Rb2Fe2Si2O7 (P-31m) by PBE+U -> volume of the conventional unit cell (13 atoms) 163.7 Å³